Calculated properties

[PBEsol] Pb3 Sn1 Te4 (space group P4/mmm, tetragonal): lowest optical phonon at the zone centre (negative if imaginary) = 24.62 cm⁻¹, mean linear thermal expansion coefficient at 300 K = 18.63 10⁻⁶/K, thermal expansion coefficient across the c axis at 300 K = 17.65 10⁻⁶/K, thermal expansion coefficient along the c axis at 300 K = 20.58 10⁻⁶/K, mean Grüneisen parameter at 300 K = 2.033, heat capacity at constant pressure at 300 K = 204.08 J/(mol K)
[PET-MAD, harmonic, at constant volume, on a structure that the potential relaxed and DFT didn't] Sc4AlN5 (space group I4/m): harmonic heat capacity at 298 K by a learned potential = 185 J/(mol K)
[r2SCAN] Co2Rh3Pt2 (space group Cmmm): energy above hull = 73 meV/atom, cohesive energy = 5.31 eV/atom, states at Fermi level = 0.98 per eV per atom, unenhanced Sommerfeld coefficient = 16.10 mJ/(mol K²), density = 14.06 g/cm³, formation energy with spin-orbit coupling = 0.001 eV/atom
[r2SCAN+rVV10, harmonic, at constant volume] Cu15 Te8 (space group P3m1, trigonal), element: Cu: harmonic heat capacity at 298 K by r2SCAN = 554 J/(mol K)
[r2SCAN] La4 Mg1 Ru1 (space group F-43m, cubic): energy above hull = 0.0 meV/atom, cohesive energy = 4.19 eV/atom, states at Fermi level = 0.93 per eV per atom, unenhanced Sommerfeld coefficient = 13.08 mJ/(mol K²), density = 6.16 g/cm³
[r2SCAN+rVV10] Ba6 N1 Sb2 Se1 (space group P21/c, monoclinic): energy above hull = 100 meV/atom, cohesive energy = 3.93 eV/atom, states at Fermi level = 0.38 per eV per atom, unenhanced Sommerfeld coefficient = 8.9 mJ/(mol K²), density = 5.09 g/cm³, formation energy with spin-orbit coupling = -1.284 eV/atom
[r2SCAN+rVV10] brushite CaHPO4·2H2O: vibrational entropy (50 K) = 10 J/(mol K), vibrational entropy (100 K) = 42 J/(mol K), vibrational entropy (200 K) = 112 J/(mol K), vibrational entropy (298 K) = 173 J/(mol K), vibrational entropy (600 K) = 317 J/(mol K), vibrational entropy (1000 K) = 446 J/(mol K); vs experiment: standard entropy = 47.1 cal/(mol K) for CaHPO4(H2O)2 (298.15 K, heat capacity calorimetry)
[PBEsol+DMFT] Fe7 Ge1 (space group Fm-3m, cubic), lattice fixed to that of Ni7Ge: electronic heat capacity coefficient γ = 84.64 mJ/(mol K²)
[PBEsol+DMFT] Pt2 Ti1 Y1 (space group P4/mmm, tetragonal), lattice fixed to that of YHfPt2: electronic heat capacity coefficient γ = 8.028 mJ/(mol K²)
[a learned potential, quasi-harmonic to first order, at constant pressure, without any electrons' part, on a structure that the potential relaxed and DFT didn't] La1 S8 Ti4 (space group R-3m, rhombohedral): heat capacity at constant pressure at 300 K by a learned potential = 292 J/(mol K)
[PET-MAD, harmonic, at constant volume, on a structure that the potential relaxed and DFT didn't] Ni2ZrS4 (space group I41/a): harmonic heat capacity at 298 K by a learned potential = 152.6 J/(mol K)
[PBEsol+DMFT] Al3 Cu1 Ir1 Ni1 Zr3 (space group P-6, hexagonal): electronic heat capacity coefficient γ = 6.471 mJ/(mol K²)